DFT results

triclinic Ca2(Se2O5)(SeO3) (P-1)
functional: DFT (r2SCAN)
molar heat capacity at constant volume at 50 K: 51 J/(mol K)
molar heat capacity at constant volume at 100 K: 122 J/(mol K)
molar heat capacity at constant volume at 200 K: 207 J/(mol K)
molar heat capacity at constant volume at 298 K: 251 J/(mol K)
molar heat capacity at constant volume at 600 K: 299 J/(mol K)
molar heat capacity at constant volume at 1000 K: 315 J/(mol K)

Sc4GeSe3 (I4/mmm)
functional: DFT (r2SCAN)
molar heat capacity at constant volume at 50 K: 47.2 J/(mol K)
molar heat capacity at constant volume at 100 K: 122.4 J/(mol K)
molar heat capacity at constant volume at 200 K: 174.4 J/(mol K)
molar heat capacity at constant volume at 298 K: 187.2 J/(mol K)
molar heat capacity at constant volume at 600 K: 196.8 J/(mol K)
molar heat capacity at constant volume at 1000 K: 198.4 J/(mol K)

rhombohedral SrAl2As2O7 (R32)
functional: DFT (r2SCAN)
molar heat capacity at constant volume at 50 K: 44 J/(mol K)
molar heat capacity at constant volume at 100 K: 98 J/(mol K)
molar heat capacity at constant volume at 200 K: 170 J/(mol K)
molar heat capacity at constant volume at 298 K: 215 J/(mol K)
molar heat capacity at constant volume at 600 K: 270 J/(mol K)
molar heat capacity at constant volume at 1000 K: 288 J/(mol K)

orthorhombic perovskite NaUO3
functional: r²SCAN+U
molar heat capacity at constant volume at 50 K: 21.0 J/(mol K)
molar heat capacity at constant volume at 100 K: 54.5 J/(mol K)
molar heat capacity at constant volume at 200 K: 91.5 J/(mol K)
molar heat capacity at constant volume at 298 K: 106.0 J/(mol K)
molar heat capacity at constant volume at 600 K: 119.0 J/(mol K)
molar heat capacity at constant volume at 1000 K: 122.5 J/(mol K)
measured: heat capacity = 108.87 J/(mol K) (298.15 K, adiabatic calorimetry)

FeZr2S4 (Cm)
functional: DFT (r2SCAN)
molar heat capacity at constant volume at 50 K: 29.4 J/(mol K)
molar heat capacity at constant volume at 100 K: 82.6 J/(mol K)
molar heat capacity at constant volume at 200 K: 137.9 J/(mol K)
molar heat capacity at constant volume at 298 K: 156.1 J/(mol K)
molar heat capacity at constant volume at 600 K: 169.4 J/(mol K)
molar heat capacity at constant volume at 1000 K: 172.9 J/(mol K)

orthorhombic Cu4ZnFeGe2S8 (Amm2)
functional: DFT (r2SCAN)
molar heat capacity at constant volume at 50 K: 98 J/(mol K)
molar heat capacity at constant volume at 100 K: 206 J/(mol K)
molar heat capacity at constant volume at 200 K: 320 J/(mol K)
molar heat capacity at constant volume at 298 K: 360 J/(mol K)
molar heat capacity at constant volume at 600 K: 389 J/(mol K)
molar heat capacity at constant volume at 1000 K: 395 J/(mol K)

matsubaraite (Sr4Ti5Si4O22) (C2/m)
functional: DFT (r2SCAN)
molar heat capacity at constant volume at 50 K: 84 J/(mol K)
molar heat capacity at constant volume at 100 K: 242 J/(mol K)
molar heat capacity at constant volume at 200 K: 480 J/(mol K)
molar heat capacity at constant volume at 298 K: 620 J/(mol K)
molar heat capacity at constant volume at 600 K: 784 J/(mol K)
molar heat capacity at constant volume at 1000 K: 836 J/(mol K)

monoclinic Mg2NiO3 (C2/m)
functional: r²SCAN+U
molar heat capacity at constant volume at 50 K: 4.8 J/(mol K)
molar heat capacity at constant volume at 100 K: 30.0 J/(mol K)
molar heat capacity at constant volume at 200 K: 85.2 J/(mol K)
molar heat capacity at constant volume at 298 K: 113.4 J/(mol K)
molar heat capacity at constant volume at 600 K: 139.2 J/(mol K)
molar heat capacity at constant volume at 1000 K: 145.8 J/(mol K)